First-principles data

Within DFT (r2SCAN), Au6In2Sb (space group P-3m1) is found to have a maximum ρλ over the transport axes of 16.9 ×10⁻¹⁶ Ω m².

IrBi4 (space group I4_1/a) was studied in r2SCAN+rVV10, where its maximum ρλ over the transport axes equals 25.6 ×10⁻¹⁶ Ω m².

YFeCuGe2 (space group I-4m2) was studied in DFT (r2SCAN), where its maximum ρλ over the transport axes equals 25.9 ×10⁻¹⁶ Ω m².

SmIr2Si2 (space group P4/nmm) was studied in DFT (r2SCAN), where its maximum ρλ over the transport axes equals 34.4 ×10⁻¹⁶ Ω m².

RhIrAl2 (space group P4/mmm) was studied in DFT (r2SCAN), where its maximum ρλ over the transport axes equals 20.4 ×10⁻¹⁶ Ω m².

Within r2SCAN+rVV10, FrAg$_4$Cl$_7$ (francium silver chloride) (space group #71) is found to have a maximum ρλ over the transport axes of 842 ×10⁻¹⁶ Ω m² and a spin polarisation of the current of -39 %.

intermetallic La$_2$HfFe$_9$ (space group #166) was studied in DFT (r2SCAN), where its maximum ρλ over the transport axes equals 21.6 ×10⁻¹⁶ Ω m² and its spin polarisation of the current equals 9 %.

Within DFT (r2SCAN), TiRuRhSb (titanium ruthenium rhodium antimonide) (space group #119) is found to have a maximum ρλ over the transport axes of 90.3 ×10⁻¹⁶ Ω m².

Within DFT (r2SCAN), CrPd6Cu (space group P4/mmm) is found to have a maximum ρλ over the transport axes of 12.0 ×10⁻¹⁶ Ω m².

Within DFT (r2SCAN), Ti3NbPd (space group C2/m) is found to have a maximum ρλ over the transport axes of 23.0 ×10⁻¹⁶ Ω m².

Rh$_3$PtGe$_4$ (rhodium platinum germanide) (space group #6) was studied in DFT (r2SCAN), where its maximum ρλ over the transport axes equals 70.0 ×10⁻¹⁶ Ω m².

Within DFT (r2SCAN), CaSc$_3$Zr$_2$N$_6$ (calcium scandium zirconium nitride) (space group #12) is found to have a maximum ρλ over the transport axes of 35.7 ×10⁻¹⁶ Ω m².

Within DFT (r2SCAN), intermetallic Hf$_3$Mn$_2$Al (space group #123) is found to have a maximum ρλ over the transport axes of 41.2 ×10⁻¹⁶ Ω m².

Within DFT (r2SCAN), ScAuAl4Ge2 (space group R-3m) is found to have a maximum ρλ over the transport axes of 88.9 ×10⁻¹⁶ Ω m².

Within DFT (r2SCAN), Nb$_3$Mn$_3$C (niobium manganese carbide) (space group #109) is found to have a maximum ρλ over the transport axes of 58.4 ×10⁻¹⁶ Ω m² and a spin polarisation of the current of 19 %.

intermetallic Zr$_3$Pd$_2$PtZn$_3$ (space group #189) was studied in DFT (r2SCAN), where its maximum ρλ over the transport axes equals 22.4 ×10⁻¹⁶ Ω m².